DFT results

Ti2Sr3O6 in Imm2, #44 by r²SCAN (remark: the magnetic order is undecided) => total magnetic moment per formula unit 0.24 μB
Co5B2 in C2/c by PBEsol (remark: another spin order may be lower) => magnetic moment 5.03 μB per formula unit
VScLa2 in Pmm2, #25 by SCAN (remark: another spin order may be lower) => net magnetic moment 2.62 μB per formula unit
melilite CoSr2Ge2O7 by PBE+U => net magnetic moment per formula unit 0.00 μB
TaSn3Se2 in P63/mmc, #194 by rev-vdW-DF2 => magnetic moment per formula unit 0.00 μB
Sc13Ni2 in P-1 by r²SCAN => total spin moment 0.00 μB per formula unit
Nb5In4CuO20 in P-1, #2 by r²SCAN (remark: the magnetic order is undecided) => total magnetic moment per formula unit 0.00 μB
Pd4Au3Hg in Im-3m by PBE => magnetic moment per formula unit 0.00 μB
Li2MgF4 in P4122 by r²SCAN+rVV10 => net moment 0.00 μB/formula unit
Ni6SbSe2 in I4mm, #107 by r²SCAN => total magnetic moment 0.87 μB/formula unit
Ga8Zn15CdAg8S32 in I-4, #82 by r²SCANh => net moment per formula unit 0.00 μB
PtMn in R-3m by PBEsol (remark: not the ground state) => total spin moment 3.96 μB/formula unit
Os2K2O9 in P-1, #2 by r²SCAN => total spin moment 0.00 μB/formula unit
CuGdO2 in R-3m, #166 by HLE16 (remark: other calculations of this phase find no net moment) => magnetic moment 7.0 μB per formula unit
Ni2TaSe2 in Pnma, #62 by r²SCAN+rVV10 => magnetic moment 0.00 μB per formula unit
AgNi2Sc5 in I4/mcm, #140 by r²SCAN => magnetic moment 0.6 μB/formula unit